[PBEsol+U] SiO2 in Fd-3m: volume of the unit cell = 411.1 Å³, number of formula units Z = 8, volume per atom = 17.13 Å³
[GGA-PBEsol] ZrTiSi4 in Amm2: volume of the unit cell = 181.5 Å³, number of formula units Z = 2
[GGA-PBEsol] ZrNbAl in P4/nmm: volume of the unit cell = 113.6 Å³, number of formula units Z = 2
[DFT-LDA] TiPt2PdSi4 in Pm: volume of the unit cell = 117.9 Å³, number of atoms in the cell = 8
[r²SCAN] Mn6Si2B in P-62m: volume of the unit cell (9 atoms) = 107.7 Å³
[r²SCAN+U] CoF3 in Pnma: volume of the unit cell = 197.1 Å³, number of formula units Z = 4
[PET-OMAD-S (machine-learned potential)] KLaAl2As2 in Pm: volume of the unit cell (Z = 1) = 182.8 Å³
[r²SCAN+rVV10] Rb4Zr3Se14 in C2/c: volume of the unit cell = 2571 Å³, number of atoms in the cell = 84